DFT results

We ran r2SCAN on Pd8SbTe2 [C2/m] and found that its Pd-4d N(EF) per eV per Pd atom is 0.31, its Sb-5s N(EF) per eV per Sb atom is 0.063, its Sb-5p N(EF) per eV per Sb atom is 0.44, its Te-5s N(EF) per eV per Te atom is 0.053 and its Te-5p N(EF) per eV per Te atom is 0.55.
We ran r²SCAN+rVV10 on ordered Hg0.2Cd0.8Po [R3m] and found that its Hg-5d N(EF) per eV per Hg atom is 0.002, its Cd-4d N(EF) per eV per Cd atom is 0.00 and its Po-6p N(EF) per eV per Po atom is 0.010.
We ran r²SCAN+rVV10 on SrRhBi3 [Pmn21] and found that its Sr-4d N(EF) per eV per Sr atom is 0.25, its Rh-4d N(EF) per eV per Rh atom is 0.60, its Bi-6s N(EF) per eV per Bi atom is 0.067 and its Bi-6p N(EF) per eV per Bi atom is 0.49.
When NbPdZn2 [P4/mmm] is calculated with r2SCAN, the Nb-4d N(EF) per eV per Nb atom is 0.88, the Pd-4d N(EF) per eV per Pd atom is 0.20 and the Zn-3d N(EF) per eV per Zn atom is 0.014.
We ran r²SCAN+rVV10 on Bi3Au3Sr [P63/m] and found that its Sr-4d N(EF) per eV per Sr atom is 0.17, its Au-5d N(EF) per eV per Au atom is 0.049, its Bi-6s N(EF) per eV per Bi atom is 0.025 and its Bi-6p N(EF) per eV per Bi atom is 0.33.
When Al9FeLa [P63/mmc] is calculated with r2SCAN, the La-5d N(EF) per eV per La atom is 0.52, the La-4f N(EF) per eV per La atom is 0.15, the Fe-3d N(EF) per eV per Fe atom is 0.68 and the Al-3p N(EF) per eV per Al atom is 0.27.
When Co2K3Br8 [R-3m] is calculated with r²SCAN+U+rVV10, the Co-3d N(EF) per eV per Co atom is 0.34 and the Br-4p N(EF) per eV per Br atom is 0.82.
When Sn4Ti6Gd [R-3m] is calculated with r2SCAN, the Gd-5d N(EF) per eV per Gd atom is 0.63, the Gd-4f N(EF) per eV per Gd atom is 0.023, the Ti-3d N(EF) per eV per Ti atom is 0.80, the Sn-5s N(EF) per eV per Sn atom is 0.011 and the Sn-5p N(EF) per eV per Sn atom is 0.12.
When Ga2Rh2Ba [Fddd] is calculated with r2SCAN, the Ba-5d N(EF) per eV per Ba atom is 0.039, the Rh-4d N(EF) per eV per Rh atom is 0.042, the Ga-4s N(EF) per eV per Ga atom is 0.006 and the Ga-4p N(EF) per eV per Ga atom is 0.073.
We ran r2SCAN on InAgSr3 [Cmcm] and found that its Sr-4d N(EF) per eV per Sr atom is 0.66, its Ag-4d N(EF) per eV per Ag atom is 0.058, its In-5s N(EF) per eV per In atom is 0.016 and its In-5p N(EF) per eV per In atom is 1.10.
We ran r2SCAN on Fe2ZrSi2 [I4/mmm] and found that its Zr-4d N(EF) per eV per Zr atom is 0.31, its Fe-3d N(EF) per eV per Fe atom is 0.36 and its Si-3p N(EF) per eV per Si atom is 0.086.
We ran r2SCAN on Ru2Y3La2 [C2/m] and found that its La-5d N(EF) per eV per La atom is 0.79, its La-4f N(EF) per eV per La atom is 0.070, its Y-4d N(EF) per eV per Y atom is 0.67 and its Ru-4d N(EF) per eV per Ru atom is 0.27.